Calculated properties

LDA run on Sr4IrAu (P4/mmm), (101) surface, 12.7 Å film (remark: doubtful: it includes the strain energy of another functional's geometry) finished: surface energy = 0.76 J/m²
r2SCAN run on WZnN2 (0001) surface (P6_3/mmc, No. 194) finished: surface energy = 1.69 J/m²
r2SCAN run on Zn4AuPt3 (110) surface (P4/mmm, No. 123), d_slab = 8.1 Å finished: surface energy = 1.58 J/m²
PET-OMat-S (machine-learned potential) run on Sc2RhZn (P4/mmm), (110) surface, 9.1 Å film finished: surface energy = 1.24 J/m²
r2SCAN run on CoMnSi2 (012) surface (P2_1, No. 4) finished: surface energy = 1.92 J/m²
r²SCAN+rVV10 run on Ag2CuPTe4 (I-4), (101) surface finished: surface energy = 0.39 J/m²
r²SCAN+rVV10 run on AsF5 (100) surface (I4/m, No. 87) finished: surface energy = 0.14 J/m²
r2SCAN run on Pd5SbTe4 (0001) surface (R-3m, No. 166) finished: surface energy = 0.47 J/m²
vdW-DF3-opt1 run on HfZnN2 (11-20) surface (R-3m, No. 166), d_slab = 8.3 Å (remark: doubtful: it includes the strain energy of another functional's geometry) finished: surface energy = 1.56 J/m²
r²SCAN+SOC run on ordered W0.625Mo0.375 (110) surface (P4/mmm, No. 123), d_slab = 8.9 Å (remark: doubtful: it includes the strain energy of another functional's geometry) finished: surface energy = 3.37 J/m²
r2SCAN run on Sc6SiS5 (131) surface (C2/m, No. 12) finished: surface energy = 0.69 J/m²
HISS run on TaMo6 (I4/mmm), (100) surface, 6.3 Å film (remark: doubtful: it includes the strain energy of another functional's geometry) finished: surface energy = 3.94 J/m²
r2SCAN run on Al2Ga2Ca (101) surface (I4/mmm, No. 139), outermost layer half a plane of Ca, subsurface Al finished: surface energy = 0.88 J/m²
PET-OMAD-S (machine-learned potential) run on Al3TaTi2 (010) surface (Cmmm, No. 65), d_slab = 5.9 Å finished: surface energy = 1.75 J/m²
r2SCAN run on ZnCa2Si3 (111) surface (Fmmm, No. 69), outermost layer 2 Si, subsurface 2 Ca finished: surface energy = 0.77 J/m²
r²SCAN+rVV10 run on Ga7Pt4La3 (20-1) surface (C2/m, No. 12) finished: surface energy = 1.32 J/m²
r²SCAN+rVV10 run on PdMoTi2 (001) surface (P4/mmm, No. 123) finished: surface energy = 2.21 J/m²
r2SCAN run on GaZnCsTe3 (11-1) surface (C2/c, No. 15) finished: surface energy = 0.24 J/m²
r2SCAN run on AuInS2 (I-42d), (211) surface (remark: perhaps lowered by a distortion) finished: surface energy = 0.19 J/m²
r²SCAN+rVV10 run on spinel Sc2CdSe4 (111) surface, outermost layer half a plane of Sc, subsurface Cd finished: surface energy = 0.81 J/m²
r2SCAN run on Ga7RuB8F32 (-111) surface (P1, No. 1) finished: surface energy = 0.08 J/m²
PBEsol+D3(BJ) run on SnCa3 (10-11) surface (P6_3/m, No. 176), d_slab = 12.4 Å (remark: doubtful: it includes the strain energy of another functional's geometry) finished: surface energy = 1.10 J/m²
r2SCAN run on CaMnO3 (Cmcm), (152) surface finished: surface energy = 1.31 J/m²
r²SCAN+rVV10 run on GaAs (100) surface finished: surface energy = 1.11 J/m² [lab value: GaAs (zinc-blende, F-43m): surface energy = 0.86 J/m² ((110) face)]
r2SCAN run on ordered Ga0.5Al1.5O3 (10-11) surface (R-3, No. 148), outermost layer AlO, subsurface O and AlO finished: surface energy = 2.10 J/m²
r²SCAN+rVV10 run on ordered Hg0.5Cd0.5Te (10-14) surface (R3m, No. 160) finished: surface energy = 0.34 J/m²
r2SCAN run on MgHg3S4 (P-43m), (210) surface finished: surface energy = 0.33 J/m²
r2SCAN run on Nb14Ba13O42 (001) surface (P-1, No. 2) finished: surface energy = 1.32 J/m²
r2SCAN run on Y3Ta3OsIr4PtSb6 (Pmm2), (100) surface finished: surface energy = 1.69 J/m²
optPBE-vdW run on In3Ag2RhLa3 (10-10) surface (P-62m, No. 189), d_slab = 19.5 Å (remark: doubtful: it includes the strain energy of another functional's geometry) finished: surface energy = 0.90 J/m²
r2SCAN run on InMo6S8 (R-3), (11-20) surface finished: surface energy = 0.50 J/m²
r2SCAN run on Cr2Ba5O7 (001) surface (Immm, No. 71) finished: surface energy = 0.48 J/m²